Sc3RhPd2Ga3 [P-62m] was studied in GGA-PBEsol, where its unit cell volume equals 149.2 Å³, its number of formula units Z equals 1 and its volume per atom equals 16.57 Å³.
ordered NiGe0.5Si0.5 [Pmn21] was studied in PET-OMat-S (machine-learned potential), where its unit cell volume equals 102.9 Å³ and its number of atoms in the cell equals 8.
Within PET-OMAD-S (machine-learned potential), B2 CuZn is found to have a unit cell volume (Z = 1) of 24.61 Å³.
Ca2Hf3Ta2O13 [P-1] was studied in r²SCAN, where its unit cell volume (20 atoms) equals 254.0 Å³.
Within r²SCAN, LaFeSb2 [P4/nmm] (remark: not the ground state; doubtful) is found to have a unit cell volume (Z = 2) of 194.6 Å³.
Within PET-OMat-S (machine-learned potential), B20 manganese silicide is found to have a unit cell volume of 92.45 Å³ and a number of atoms in the cell of 8.
LiSbO2 [P21/m] was studied in r²SCAN+D3(BJ), where its unit cell volume (8 atoms) equals 110.7 Å³ and its volume per atom equals 13.84 Å³.
Within r²SCAN+U, Na3Ni(AsO4)(CO3) [P21/m] is found to have a unit cell volume (26 atoms) of 310.7 Å³.
SrMgO2 [P4/mmm] was studied in MACE-MPA-0 (machine-learned potential), where its unit cell volume equals 57.61 Å³, its number of atoms in the cell equals 4 and its volume per atom equals 14.40 Å³.
LaSc2S3 [P-3m1] was studied in PET-OMat-S (machine-learned potential), where its unit cell volume equals 120.8 Å³ and its number of formula units Z equals 1.
Within optB88-vdW, Ti6MoSn [Pm-3] is found to have a unit cell volume of 137.1 Å³ and a number of atoms in the cell of 8.
MgAg3 [P63/mmc] was studied in r²SCAN, where its unit cell volume equals 139.6 Å³ and its number of atoms in the cell equals 8.
Within GFN1-xTB (tight binding), InGaAlP3 [Imm2] is found to have a unit cell volume (12 atoms) of 277.6 Å³.
ordered Ge0.25Si0.75 [P21/m] was studied in r²SCAN, where its unit cell volume (16 atoms) equals 331.3 Å³.
Within GGA-PBE, Nb2C [P-3m1] is found to have a unit cell volume of 42.44 Å³ and a number of atoms in the cell of 3.
Within MACE-MPA-0 (machine-learned potential), SrPd2Zn [R-3m] is found to have a unit cell volume (hexagonal axes) of 267.9 Å³ and a number of formula units Z of 3.
Sn2PbCdZnSe5 [Cm] was studied in GGA-PBE, where its unit cell volume equals 531.7 Å³ and its number of atoms in the cell equals 20.
Within DFT-LDA, Cs2NaAlBr5F [I4mm] is found to have a unit cell volume of 550.5 Å³ and a number of formula units Z of 2.
Hf2TcIn [P4/mmm] was studied in r²SCAN+rVV10, where its unit cell volume (4 atoms) equals 76.60 Å³.
CuAu-type NaBi was studied in GGA-PBEsol, where its unit cell volume (Z = 1) equals 55.61 Å³ and its volume per atom equals 27.81 Å³.
Within PBE+D3(BJ), indium(II) sulfide [R3m] is found to have a unit cell volume (hexagonal axes) of 314.7 Å³, a number of formula units Z of 6 and a volume per atom of 26.22 Å³.
TiBe2Zn [R-3m] was studied in GGA-PBEsol, where its unit cell volume (hexagonal axes, 36 atoms) equals 412.9 Å³ and its volume per atom equals 11.47 Å³.
Within GGA-PBEsol, Mn2Au5Si [Pbam] is found to have a unit cell volume of 256.4 Å³, a number of atoms in the cell of 16 and a volume per atom of 16.03 Å³.
LiCaAl3N4 [I41/a] was studied in HSE, where its unit cell volume (144 atoms) equals 1590 Å³.